Computed values

When Bi2I3Cl3 [No. 15] is calculated with LDA, the unit cell volume (32 atoms) is 1136 Å³. When Sn3PdAu2 [No. 167] is calculated with PBEsol, the unit cell volume (hexagonal axes, Z = 6) is 770.4 Å³ and the volume per atom is 21.40 Å³. We ran PBEsol on Ti4CP2 [P-62m] and found that its unit cell volume is 280.8 Å³ and its number of formula units Z is 3. We ran PBEsol on Pt3Ir2Co5 [P3m1] and found that its unit cell volume is 128.6 Å³ and its number of atoms in the cell is 10. When Ti2Hg3MgSe8 [No. 5] is calculated with PET-OMAD-S+D3(BJ) (machine-learned potential), the unit cell volume is 696.9 Å³ and the number of formula units Z is 2. When γ-LaB3O6 is calculated with HSE06, the unit cell volume is 356.4 Å³ and the number of formula units Z is 4. When Bi4As2S3 [No. 164] is calculated with r2SCAN+rVV10, the unit cell volume (Z = 1) is 237.4 Å³ and the volume per atom is 26.38 Å³. When AlNaPo2 [No. 140] is calculated with r2SCAN+D3(BJ)-ATM, the unit cell volume is 495.6 Å³ and the number of atoms in the cell is 16. We ran r2SCAN on InBa [No. 51] and found that its unit cell volume is 148.5 Å³ and its number of atoms in the cell is 4. We ran rSCAN on AlIn2PSb2 [No. 119] and found that its unit cell volume is 359.0 Å³, its number of atoms in the cell is 12 and its volume per atom is 29.92 Å³. When CuY2NaS4 [No. 63] is calculated with PBEsol, the unit cell volume is 668.7 Å³ and the number of formula units Z is 4. We ran r2SCAN on Mg2Ru2In [Cmmm] and found that its unit cell volume is 182.4 Å³ and its number of atoms in the cell is 10. When Al8PAs6Sb [R3m] is calculated with r2SCAN, the unit cell volume (hexagonal axes) is 1120 Å³ and the number of atoms in the cell is 48. When Mn7Si3O14 [No. 4] is calculated with r2SCAN+U, the unit cell volume is 550.1 Å³ and the number of atoms in the cell is 48. We ran PET-OMat-S+D3(BJ) (machine-learned potential) on As4TeS5 [Cm] and found that its unit cell volume is 438.4 Å³ and its number of formula units Z is 2. When Cd3Be2O5 [Pm] is calculated with r2SCAN, the unit cell volume (80 atoms) is 858.4 Å³ and the volume per atom is 10.73 Å³. We ran rVV10 on alpha-GeS and found that its unit cell volume (8 atoms) is 177.7 Å³. We ran r2SCAN on Nb3VB7 [Cmcm] and found that its unit cell volume is 410.1 Å³ and its number of atoms in the cell is 44. We ran r2SCAN on Ag4Br3F2 [C2/c] and found that its unit cell volume (36 atoms) is 811.4 Å³. We ran PET-OMat-S (machine-learned potential) on NiCo2Si6 [No. 164] and found that its unit cell volume (Z = 1) is 116.0 Å³. When Sn2CuCo [No. 164] is calculated with PET-OMat-S (machine-learned potential), the unit cell volume is 72.39 Å³ and the number of atoms in the cell is 4. When Zn2Hg2MgSe5 [No. 160] is calculated with r2SCAN+rVV10, the unit cell volume (hexagonal axes, 30 atoms) is 770.4 Å³ and the volume per atom is 25.68 Å³. When Co2GaAl [P4/mmm] is calculated with RPBE, the unit cell volume is 48.28 Å³ and the number of formula units Z is 1. We ran r2SCAN on ZnPdIrRuNiY [No. 8] and found that its unit cell volume (Z = 24) is 2239 Å³.